Computed values

Compound	Space group	Case	Functional	Remark	Result
orthorhombic Nb2PS10	P21212	point defect V_S, 4c position, (x, y, z) = (0.17, 0.11, 0.6), growth chemical potentials minimizing the defect's E_form	r²SCAN+rVV10 with HSE06 band edges	From another starting structure this defect rearranged the whole cell, so a lower form exists, its energies are upper limits, and its levels may be wrong	formation energy in the 0 charge state with the Fermi level at the valence band maximum 0.81 eV; formation energy in the -1 charge state with the Fermi level at the valence band maximum 2.95 eV; formation energy in the -2 charge state with the Fermi level at the valence band maximum 5.33 eV
rhombohedral CdMgO2	R3m	point defect Pm_Cd, under the most favorable growth conditions for the defect	r²SCAN with HSE06 band edges	further charges may be stable	formation energy in the +1 charge state with the Fermi level at the valence band maximum -1.45 eV
monoclinic Sc2S3	C2/m	point defect Cl_S, Wyckoff 4i, x = 0.26, y = 0, z = 0.76, growth conditions giving the defect its lowest formation energy	r²SCAN with HSE06 band edges	-	formation energy in the +1 charge state with the Fermi level at the valence band maximum -1.43 eV; formation energy in the 0 charge state with the Fermi level at the valence band maximum 0.47 eV
AgGaP2Se6	P-31c	Ag vacancy, in the growth that favours it most	r²SCAN+rVV10 with HSE06 band edges	further charges may be stable	formation energy in the 0 charge state with the Fermi level at the valence band maximum 0.29 eV; formation energy in the -1 charge state with the Fermi level at the valence band maximum 0.79 eV
cubic Sn4Zn3BaO12	Im-3	point defect Al_Sn, under the most favorable growth conditions for the defect	r²SCAN with HSE06 band edges	-	formation energy in the +3 charge state with the Fermi level at the valence band maximum 0.00 eV; formation energy in the +2 charge state with the Fermi level at the valence band maximum 0.57 eV; formation energy in the 0 charge state with the Fermi level at the valence band maximum 2.23 eV; formation energy in the -1 charge state with the Fermi level at the valence band maximum 3.26 eV
trigonal Mg5BaAs4	P-3m1	point defect C_As, Wyckoff 2d, x = 1/3, y = 2/3, z = 0.39, chemical potentials most favourable to this defect	r²SCAN with HSE06 band edges	-	formation energy in the +1 charge state with the Fermi level at the valence band maximum 3.15 eV; formation energy in the 0 charge state with the Fermi level at the valence band maximum 2.52 eV; formation energy in the -1 charge state with the Fermi level at the valence band maximum 2.53 eV
BaSr2As2	P-3m1	interstitial As, in the growth that favours it most	r²SCAN+rVV10 with HSE06 band edges	-	formation energy in the +3 charge state with the Fermi level at the valence band maximum 1.14 eV; formation energy in the +2 charge state with the Fermi level at the valence band maximum 1.13 eV; formation energy in the +1 charge state with the Fermi level at the valence band maximum 1.42 eV; formation energy in the 0 charge state with the Fermi level at the valence band maximum 2.33 eV; formation energy in the -1 charge state with the Fermi level at the valence band maximum 3.29 eV; formation energy in the -2 charge state with the Fermi level at the valence band maximum 4.78 eV
orthorhombic PdF4	Fdd2	point defect F_i, at the chemical potentials of the host's decomposition phases	r²SCAN with HSE06 band edges	-	formation energy in the +1 charge state with the Fermi level at the valence band maximum 1.41 eV; formation energy in the 0 charge state with the Fermi level at the valence band maximum 2.42 eV; formation energy in the -1 charge state with the Fermi level at the valence band maximum 4.78 eV
monoclinic In2Cu2SeS3	C2	point defect V_S, 4c position, (x, y, z) = (0.25, 0.74, 0.72), growth chemical potentials minimizing the defect's E_form	r²SCAN with HSE06 band edges	-	formation energy in the 0 charge state with the Fermi level at the valence band maximum 1.08 eV; formation energy in the -1 charge state with the Fermi level at the valence band maximum 2.83 eV
thortveitite-type Zn2P2O7	-	point defect H_i, under the most favorable growth conditions for the defect	r²SCAN with HSE06 band edges	-	formation energy in the +1 charge state with the Fermi level at the valence band maximum -2.13 eV; formation energy in the -1 charge state with the Fermi level at the valence band maximum 5.73 eV
monoclinic Tm4O7BCl	P21/c	point defect O_i, under the most favorable growth conditions for the defect	r²SCAN with HSE06 band edges	-	formation energy in the +1 charge state with the Fermi level at the valence band maximum 1.93 eV; formation energy in the 0 charge state with the Fermi level at the valence band maximum 2.33 eV; formation energy in the -1 charge state with the Fermi level at the valence band maximum 4.72 eV; formation energy in the -2 charge state with the Fermi level at the valence band maximum 7.42 eV
half-Heusler TiPtGe	F-43m	In on Ge's site, in the growth that favours it most	r²SCAN with HSE06 band edges	-	formation energy in the 0 charge state with the Fermi level at the valence band maximum 0.78 eV; formation energy in the -1 charge state with the Fermi level at the valence band maximum 0.82 eV
orthorhombic Cu3PSe2S2	Pmn21	point defect Ni_Cu, 4b lattice site, (x, y, z) = (0.25, 0.34, 0.46), growth limit where this defect forms most easily	r²SCAN with HSE06 band edges	-	formation energy in the 0 charge state with the Fermi level at the valence band maximum 0.71 eV; formation energy in the -1 charge state with the Fermi level at the valence band maximum 1.90 eV
tetragonal CdHgMg2Se4	I-42m	point defect Mg_Cd, under the most favorable growth conditions for the defect	r²SCAN+rVV10 with HSE06 band edges	-	formation energy in the +2 charge state with the Fermi level at the valence band maximum 0.40 eV; formation energy in the 0 charge state with the Fermi level at the valence band maximum 0.02 eV
rhombohedral K2PbO6H6	R-3	point defect Cl_O, at the chemical potentials of the host's decomposition phases	r²SCAN with HSE06 band edges	-	formation energy in the +1 charge state with the Fermi level at the valence band maximum -0.94 eV; formation energy in the -1 charge state with the Fermi level at the valence band maximum 5.43 eV
Dy2O3	Ia-3	Zn on Dy's site, site 8a at 0 0 0, in the growth that favours it most	r²SCAN with HSE06 band edges	-	formation energy in the -1 charge state with the Fermi level at the valence band maximum 3.81 eV